Calculated properties

Within DFT-PBEsol, orthorhombic GaAl₄PSb₄ [Imm2] is found to have a cell volume of 542.3 Å³, a number of formula units Z of 2 and a volume per atom of 27.12 Å³.